## ZrPd<sub>5</sub>Zn intermetallic (P4/mmm, no. 123)
r²SCAN results
optical reflectivity R at 450 nm: 67 %
optical reflectivity R at 550 nm: 58 %
optical reflectivity R at 633 nm: 49 %
optical reflectivity R at 650 nm: 48 %

## yttrium nickel silicide Y<sub>2</sub>NiSi<sub>3</sub> (P6/mmm, no. 191)
r²SCAN results
optical reflectivity R at 450 nm: 41 %
optical reflectivity R at 550 nm: 48 %
optical reflectivity R at 633 nm: 53 %
optical reflectivity R at 650 nm: 54 %

## ZrRhP (P21/m)
r²SCAN results
optical reflectivity R at 450 nm: 50 %
optical reflectivity R at 550 nm: 54 %
optical reflectivity R at 633 nm: 53 %
optical reflectivity R at 650 nm: 53 %

## Ba2Bi3 (P4/mbm)
r²SCAN+rVV10 results
optical reflectivity R at 450 nm: 43 %
optical reflectivity R at 550 nm: 42 %
optical reflectivity R at 633 nm: 51 %
optical reflectivity R at 650 nm: 52 %

## GdPdTl (P-62m)
r²SCAN results
optical reflectivity R at 450 nm: 50 %
optical reflectivity R at 550 nm: 49 %
optical reflectivity R at 633 nm: 53 %
optical reflectivity R at 650 nm: 54 %

## Ca<sub>2</sub>IrGa<sub>3</sub> intermetallic (P6<sub>3</sub>/mmc, no. 194)
r²SCAN results
optical reflectivity R at 450 nm: 51 %
optical reflectivity R at 550 nm: 50 %
optical reflectivity R at 633 nm: 52 %
optical reflectivity R at 650 nm: 51 %

## Mg<sub>2</sub>PdAu intermetallic (Fm-3m, no. 225)
r²SCAN results
optical reflectivity R at 450 nm: 68 %
optical reflectivity R at 550 nm: 61 %
optical reflectivity R at 633 nm: 77 %
optical reflectivity R at 650 nm: 80 %

## Ta<sub>4</sub>Zn<sub>3</sub> intermetallic (P6/mmm, no. 191)
r²SCAN results
optical reflectivity R at 450 nm: 59 %
optical reflectivity R at 550 nm: 58 %
optical reflectivity R at 633 nm: 56 %
optical reflectivity R at 650 nm: 56 %